Computed values

r2SCAN+rVV10 predicts that BiClF2 (space group Cmcm) has a volume of 17.0 Å³ per atom.
r2SCAN+U predicts that LiMn3F7 (lithium manganese fluoride) (space group Cmcm) has an energy above the hull (EAH) of 64 meV per atom and a mass per unit volume of 3.96 g/cm3.
r2SCAN with HSE06 band edges gives O substituting for P in LaSiP3 (space group P2_1/c) (4e site at (0.32, 0.71, 0.74), most favorable growth conditions for the defect) (remark: further charges may be stable) an E_form (E_F at midgap) of 1.48 eV.
r2SCAN gives KSH (space group P2_1/m) an energy above the hull (EAH) of 0.0 meV per atom, a crystal binding energy relative to isolated atoms of 2.96 eV atom⁻¹ and a mass per unit volume of 1.73 g/cm3. When KSH (R-3m) is measured, the density is 1.68 g/cm³.
optPBE-vdW predicts that Hf2S (space group P63/mmc) (-1.2% uniaxial strain along [11-20]) (remark: doubtful) has a DOS near E_F (about ±0.2 eV) of 0.491 states/eV per atom.
r2SCAN+U predicts that Co2MnPaO6 (cobalt manganese protactinium oxide) (space group P1) has a Mn atomic magnetic moment μ(Mn) of 3.37 μ_B and a Pa atomic magnetic moment μ(Pa) of 0.04 μ_B.
PBEsol+DMFT predicts that RuCu2O5 (ruthenium copper oxide) (space group I4mm) (-2.4% (001) biaxial strain) has a highest long-lived on-site d-electron moment in the paramagnetic (PM) phase of 0.818 μ_B and a largest instantaneous d-electron local moment of 1.507 μ_B.
r2SCAN gives CaYO(BO3) (space group Pnma) a K/μ of 2.04, a speed of longitudinal sound waves of 6.69 km/s, a v_t of 3.64 km/s, a Debye velocity of 4.06 km/s, a Debye temperature (Θ_D) of 517 K and a κ_L,min of 1.4 W/m·K.
r2SCAN+rVV10 gives In3PaBr7 (indium protactinium bromide) (space group Cm) a saturation magnetisation μ_0M_s of 0.030 T.
r2SCAN gives TiMoZn2 intermetallic (space group P4/mmm) an absorption cross section per unit volume of a small sphere in water from 400 to 700 nm of 10 μm²/μm³ and an absorption cross section per unit volume of a small sphere in water from 700 to 1350 nm of 4.5 μm²/μm³.
r2SCAN+rVV10 gives NbMoSeTe3 (space group P-6m2) an a of 3.560 Å, a c lattice constant of 27.48 Å, a mass per unit volume of 7.166 g/cm3 and a nearest-neighbor distance averaged over all atoms of 2.713 Å.
HSE06 predicts that Ge→Se substitution at the PdGe(001)/Ge(111) junction interface (2D concentration of 1.2×10¹⁴ atoms per cm²) (remark: a coarse k-mesh; an idealized interface; the same calculation in r2SCAN failed its lab check) has a ΔΦ_Bn (doped − undoped) of 0.06 eV.